CdGeAsP (space group I212121) / AMSET without the carriers' screening of phonons (r²SCAN's bands fitted to HSE06's, with spin-orbit coupling) / mobility of electrons at 300 K by AMSET: 3570 cm²/(V s) / peak power factor with electrons at 300 K by AMSET: 8.8 μW/(cm K²) / Seebeck coefficient with 10¹⁹ electrons per cm³ at 300 K by AMSET: -62 μV/K / peak figure of merit with electrons at 300 K for an assumed lattice: 0.22 / mobility of electrons at 300 K by AMSET along the second-best axis: 3398 cm²/(V s) / rate at which polar phonons scatter electrons in the pure crystal at 300 K: 5.6 per ps